| formula | space group | theory | result |
|---|---|---|---|
| La3YAl8 | P3m1 | DFT (r2SCAN) | unit cell volume (12 atoms) 263.4 Å³ |
| Cu2InAlTe4 | I-4 | HSE06+D3 | unit cell volume 441.6 Å³; number of formula units Z 2 |
| CaCr2B2O7 | R-3c | PBE+U | unit cell volume (hexagonal axes, 72 atoms) 1072 Å³; volume per atom 14.89 Å³ |
| HfZrSbAs | P6_3mc | PET-OMat-S (machine-learned potential) | unit cell volume (8 atoms) 178.1 Å³; volume per atom 22.27 Å³ |
| HfZrCN | R3m | DFT (r2SCAN) | unit cell volume (hexagonal axes) 147.7 Å³; number of atoms in the cell 12 |
| Sr2H3Cl | P-3m1 | r2SCANh | unit cell volume (6 atoms) 101.6 Å³ |
| Na4Dy3PuS8 | R-3m | DFT (r2SCAN) | unit cell volume (hexagonal axes, Z = 3) 1099 Å³ |
| orthorhombic TiNiSi | - | DFT (LDA) | unit cell volume (12 atoms) 148.9 Å³ |
| MgS2O7 (magnesium disulfate) | P-1 | DFT (r2SCAN) | unit cell volume (20 atoms) 270.2 Å³ |
| MgHfZr3N5 | Cm | DFT (r2SCAN) | unit cell volume 232.6 Å³; number of atoms in the cell 20; volume per atom 11.63 Å³ |
| NaTl2ScF6 | Fm-3m | r2SCAN+rVV10 | unit cell volume 616.4 Å³; number of formula units Z 4 |
| CdSc2Se4 | Fd-3m | r2SCAN+rVV10 | unit cell volume (Z = 8) 1416 Å³ |